Simulation summary

LAK run on InPS₄ (I4̄) finished: formation energy = -0.55 eV/atom
PBEsol run on Ni₅Ru (Amm2) finished: density of states within about 0.4 eV of the Fermi level = 1.621 states/eV per atom, spin polarisation near the Fermi level = -34.28 %, largest spin moment on one atom = 0.749 μB
r²SCAN run on ZnPd₃Ca₂ (R3̄m) finished: interband ε2 (3 eV) = 9.8, interband ε2 (5 eV) = 5.2
r2SCAN+rVV10 run on MgTe (101̄0) with a ZrSe₂ (0001) overlayer finished: work of separation = 0.197 J/m², shortest distance across = 2.86 Å, interface dipole = -0.480 eV
optB88-vdW run on MgSr₂BaTe₄ (P2/m) finished: hole mass (harmonic mean over directions) = 0.321 m_e
r²SCAN run on BaSrAl4Te4Se4 (C222) finished: hole mass (harmonic mean over directions) = 0.656 m_e
Stillinger-Weber (force field) run on CdZn₂HgSSe₃ (Cm), (001) plane strained biaxially by +0.75% finished: volume = 24.7 Å³/atom
r2SCAN+rVV10 run on AgCs₂AsI₆ (Fm3̄m) finished: electrons per atom (filled shells, As 4p) = 2.7, electrons per atom (filled shells, I 5p) = 5.4, band centre from the valence band top (filled shells, I 5p) = -1.89 eV
r²SCAN run on Rb3TcF8 (P63mc) finished: mean Bader charge (Rb) = 0.92 e, mean Bader charge (Tc) = 2.69 e, mean Bader charge (F) = -0.68 e
r2SCAN+SOC run on Ti4InSiC2 (P-6m2) finished: density of states within about 0.2 eV of the Fermi level = 0.391 states/eV per atom
r²SCAN run on YAlGe (Cmcm) finished: mean energy of a set of vacancies = 1.63 eV
r2SCAN+rVV10 run on IrO₂ (110) with a Co₂Si (100) overlayer finished: work of separation = 3.55 J/m², shortest distance across = 1.77 Å, contact potential = -1.98 eV